Compound, Space group, System, Method, Remark, Result
tetragonal RbNa₂VO₄ (rubidium sodium vanadium oxide), "I-42m, tetragonal", -, HSE06+BSE, -, Eb (lowest direct exciton) 2.740 eV; EX (lowest bright state) 3.229 eV; index of refraction at 589 nm (excitons included) 1.754
sellaite (magnesium fluoride), -, "S dopant on a F site (SF), at the chemical potential limit most favorable to the defect", r²SCAN with HSE06 band edges, further charges may be stable, defect formation enthalpy with the Fermi energy at midgap 3.16 eV